Computed values

As measured, HgWO4 (C2/c) has a formation enthalpy of -937 kJ/mol (298 K). DFT-r2SCAN predicts that HgWO4 (I41/a, no. 88) has a formation enthalpy of -1.7 eV per atom.